Computed values

Within r2SCAN meta-GGA, ZnMnN [R3m] is found to have an energy above the hull (EAH) of 132 meV/atom, a cohesive energy Ec of 3.42 eV per atom, a N(EF) of 0.37 per eV per atom, a γ_band of 2.64 mJ/(mol K²) and a density of 6.29 g/cm^3. Within r2SCAN meta-GGA, LiRhCu6 [P-6m2, #187] is found to have an energy above the hull (EAH) of 20 meV/atom, a cohesive energy Ec of 3.83 eV per atom, a N(EF) of 0.43 per eV per atom, a γ_band of 8.16 mJ/(mol K²) and a density of 8.54 g/cm^3. CuAu5Bi4 [I4, #79] was studied in r2SCAN meta-GGA, where its energy above the hull (EAH) equals 54 meV/atom, its cohesive energy Ec equals 2.98 eV per atom, its N(EF) equals 0.43 per eV per atom, its γ_band equals 10.1 mJ/(mol K²), its density equals 13.81 g/cm^3 and its formation energy E_f calculated with spin–orbit coupling (SOC) equals 0.078 eV per atom. Within r2SCAN meta-GGA, NiCu5Al2 [P4/mmm, #123] is found to have an energy above the hull (EAH) of 41 meV/atom, a cohesive energy Ec of 4.14 eV per atom, a N(EF) of 0.37 per eV per atom, a γ_band of 7.04 mJ/(mol K²) and a density of 7.54 g/cm^3.